Simulation summary

RbCsAsP2 (space group Fmmm)
functional: r2SCAN+rVV10
volume of the conventional unit cell (Z = 8): 1343 Å³
volume per atom: 33.58 Å³

TiMg2S4 (space group P-3m1)
functional: MACE-MPA-0 (machine-learned potential)
volume of the conventional unit cell (14 atoms): 299.9 Å³

Sn4CoZr2 (space group Cmcm)
functional: DFT-PBE
volume of the conventional unit cell: 598.1 Å³
number of formula units Z: 4
volume per atom: 21.36 Å³

Zn4Cr3P8O28Te (space group P1)
functional: r2SCAN+U
volume of the conventional unit cell (Z = 1): 527.6 Å³